First-principles data

monoclinic Bi2Sb4SeTe8 in Cm
functional: SevenNet-l3i5+D3(BJ) (machine-learned potential)
unit-cell volume: 947.3 Å³
number of atoms in the cell: 30

orthorhombic Pt2Ta in Cmcm
functional: r2SCAN
unit cell volume (12 atoms): 193.4 Å³

tetragonal ordered Cd0.5Zn0.5GeAs2 in I-4
functional: LDA
volume of the conventional unit cell: 377.1 Å³
number of atoms in the cell: 16

orthorhombic MgThGe in Pnma
functional: r2SCAN
cell volume: 285.1 Å³
number of atoms in the cell: 12

orthorhombic VZr2Ge6 in C222
functional: r2SCAN+SOC
conventional cell volume (18 atoms): 304.5 Å³
volume per atom: 16.92 Å³

orthorhombic PtCd2O4 in Pbam
functional: PBEsol
unit-cell volume (Z = 2): 170.2 Å³

orthorhombic Co3Ni3O8 in Pmm2
functional: r2SCAN+U
unit cell volume (Z = 1): 142.1 Å³

ScAlO3 in R3c
functional: PET-OMat-S (machine-learned potential)
volume of the unit cell (hexagonal axes, Z = 6): 301.1 Å³

monoclinic In3CeBr6 in P21/c
functional: r2SCAN+U
cell volume (20 atoms): 740.8 Å³

hexagonal Mn3Ge in P63/mmc
functional: PBE
unit cell volume: 96.68 Å³
number of formula units Z: 2

rhombohedral Hg5Se2Te3 in R3m
functional: MACE-MPA-0+D3(BJ) (machine-learned potential)
cell volume V (hexagonal axes): 993.4 Å³
number of formula units Z: 3
volume per atom: 33.11 Å³

YHfTi2N4 in P2/m
functional: PBEsol
unit cell volume: 87.27 Å³
number of atoms in the cell: 8

trigonal Bi2Cs3Br9 in P-3m1
functional: vdW-DF3-opt2
volume of the unit cell: 526.4 Å³
number of formula units Z: 1

orthorhombic Al7CoNb2Ti2 in Imm2
functional: PBEsol
volume of the conventional unit cell (Z = 2): 363.1 Å³

trigonal Ga4Mg3S9 in P-3m1
functional: r2SCAN+rVV10
volume of the unit cell (Z = 1): 323.2 Å³
volume per atom: 20.20 Å³

trigonal Ta6CN2 in P312
functional: vdW-DF3-opt2
unit cell volume (9 atoms): 120.5 Å³